HSE06+SOC gives tetragonal HfGeTe (P4/nmm, No. 129) an intrinsic a-axis conductivity normalised by the relaxation time τ at 300 K of 410 ×10¹⁸ per Ω m s, an intrinsic a-axis conductivity normalised by the relaxation time τ at 600 K of 410 ×10¹⁸ per Ω m s, an intrinsic a-axis conductivity normalised by the relaxation time τ at 900 K of 400 ×10¹⁸ per Ω m s, an undoped electrical conductivity over relaxation time along the c axis at 300 K of 21 ×10¹⁸ per Ω m s, an undoped electrical conductivity over relaxation time along the c axis at 600 K of 21 ×10¹⁸ per Ω m s and an undoped electrical conductivity over relaxation time along the c axis at 900 K of 21 ×10¹⁸ per Ω m s.